DFT results

[r2SCAN] Y6MoO12 (R-3), at 600 K: percentage ratio of third-order to harmonic forces under classical thermal sampling = 22, 4ph percentage of the scattering rate of heat-carrying modes = 17, percentage of κ_lat carried by phonon coherences = 37
[r2SCAN] Fe13Pt3 (Amm2): relative change in magnetic moment per unit volumetric strain, (dM/M)/(dV/V) = 0.47, B = 191 GPa